[HSE06+D3] Hf3ZrS8 (space group C2/m): energy relative to the R-3m order = 0.010 meV/atom